{"compound": "rhombohedral La6WO12", "space_group": "R-3, #148", "method": "r2SCAN", "unit cell volume (hexagonal axes) [Å³]": 913.1, "number of atoms in the cell": 57}
{"compound": "orthorhombic BaY4AcO8", "space_group": "Pmn2_1, #31", "method": "r2SCAN", "unit cell volume [Å³]": 431.5, "number of formula units Z": 2, "volume per atom [Å³]": 15.41}
{"compound": "monoclinic KMgPO4·H2O", "space_group": "Pc, #7", "method": "r²SCAN+rVV10", "unit cell volume (Z = 2) [Å³]": 214.2}
{"compound": "CuCrSe2", "space_group": "R3m", "method": "MACE-MPA-0 (machine-learned potential)", "unit cell volume (hexagonal axes) [Å³]": 236.1, "number of formula units Z": 3}
{"compound": "Cs2AgInCl6 double perovskite", "method": "PBEsol", "unit cell volume [Å³]": 1119, "number of formula units Z": 4}
{"compound": "tetragonal BaBe4PdN4", "space_group": "P4/mcc, #124", "method": "r²SCAN+rVV10", "unit cell volume (20 atoms) [Å³]": 279.0, "volume per atom [Å³]": 13.95}
{"compound": "tetragonal ScRhPd2H2", "space_group": "I-4m2, #119", "method": "PBEsol", "unit cell volume [Å³]": 130.8, "number of formula units Z": 2}
{"compound": "Lu7YInAl7O24", "space_group": "P-1", "method": "PBE0", "unit cell volume [Å³]": 824.8, "number of formula units Z": 2}